Simulation summary

Formula  Space group  Theory  Result
Ga<sub>2</sub>InSb<sub>3</sub>  P6<sub>3</sub>mc, no. 186  PBE  cell volume V (12 atoms) 386.4 Å³
Al<sub>5</sub>Pd  I4/mcm, no. 140  PET-MAD-S 1.6 (machine-learned potential)  volume of the conventional unit cell 399.8 Å³; number of formula units Z 4